Simulation summary

Mo1 Nb1 Rh6 [P-6m2, No. 187] by DFT (r2SCAN) → shear modulus 143 GPa, Young's modulus 368 GPa, Poisson ratio 0.29, density 11.8 g/cm³, hydrostatic bulk modulus 285 GPa, universal anisotropy index 0.10
Sc2Te3 [R-3m] by r2SCAN+rVV10 → shear modulus 19.7 GPa, Young's modulus 48.5 GPa, Poisson ratio 0.23, density 5.24 g/cm³, hydrostatic bulk modulus 28.6 GPa, universal anisotropy index 1.1 [experimental value: Sc2Te3 (phase not stated): density = 5.29 g/cm³]
Mn3 Ta2 Ti1 [P4/mmm, No. 123] by DFT (r2SCAN) → shear modulus 98.1 GPa, Young's modulus 256 GPa, Poisson ratio 0.31, density 11.5 g/cm³, hydrostatic bulk modulus 221 GPa, universal anisotropy index 0.77
In9 K1 Ni2 [P6/mmm, No. 191] by r2SCAN+rVV10 → shear modulus 26 GPa, Young's modulus 67 GPa